We ran r2SCAN on Ni3Sc2Ge (space group R-3m) and found that its formation energy from the elements is -0.63 eV/atom.
When a neutral Sn-on-Ag antisite (next to 4 Ag, 4 Au and 4 Sn) in Au3Ag4Sn2 (space group C2/m) (36-atom cell, from the pure elements) is calculated with r2SCAN, the formation enthalpy is 0.56 eV.